Y₂Se₃ (P3̄m1, No. 164), +1.5% [11̄00]/[0001] shear strain | HISS | onset of strong absorption (10 per μm) 3.045 eV | reflectance at 589 nm 25.61 % | refractive index at 589 nm 3.049 | extinction coefficient at 589 nm 0.000 | refractive index at 193 nm 2.229 | extinction coefficient at 193 nm 2.122
SrZnO₂ (R3̄m, No. 166), -1% (101̄0) biaxial strain | r²SCAN | energy relative to the unstrained cell 1.672 meV/atom | mean in-plane stress, positive in tension -1.416 GPa
Zr₁₂AgZn₃ (P4/mmm, No. 123) | r²SCAN | mean Bader basin volume (Zr) 19.6 Å³ | mean Bader basin volume (Ag) 26.3 Å³ | mean Bader basin volume (Zn) 22.8 Å³
cubic BaSnO₃ (Pm3̄m, No. 221), Oᵢ defect | HSE06 | emission width at 300 K (electron capture at charge +1) 0.81 eV
BiF₅ (I4/m, No. 87), Mo_Bi defect, in equilibrium with the host's decomposition products | r2SCAN+rVV10 with HSE06 band edges (remark: further charges may be stable) | formation energy with Fermi level in mid gap 0.56 eV
Ta₇Fe₆ (R3̄m, No. 166) | PBEsol | volume 14.1 Å³ per atom
Ca3MgI8 (R-3m) | r2SCAN+rVV10 | nearest neighbours (Mg–I) 2.97 Å | nearest neighbours (Ca–I) 3.10 Å
WC-type WN, +5.4% [11̄00]/[112̄0] shear strain | HSE06 (remark: without LO-TO splitting) | highest zone-center phonon frequency 495 cm⁻¹